Ag₂Pd₅U (space group I4/mmm)
functional: r2SCAN
net spin moment: 0.0 μB/atom